First-principles data

Hg2Mg4SSe5 (space group Cm) by PET-OMAD-S (machine-learned potential) -> volume 26 Å³/atom
NbPt6Ga (space group P4/mmm) by r2SCAN -> volume 15 Å³/atom
LiCuGa2Se4 (space group I-42m) by HSE06 -> volume 23 Å³/atom
Rb2KNpO5 (space group Immm) by r2SCAN -> volume 19 Å³/atom